Task: estimate the r²SCAN with HSE06 band edges result for F incorporated on the O sublattice in O7 Sr2 V2 [C2/m] (Wyck. 4i, x/a = 0.37, y/b = 0, z/c = 0.71) (remark: further charges may be stable).
Answer: emission FWHM at room temperature for hole capture in charge state 0 0.74 eV

Q: What does r²SCAN with HSE06 band edges give for N incorporated on the O sublattice in K1 O13 P4 Ta1 [P212121] (on the 4a site, fractional coordinates 0.01, 0.27, 0.51)?
A: The FWHM at room temperature of the luminescence from electron capture by a centre of charge 0 is 0.87 eV.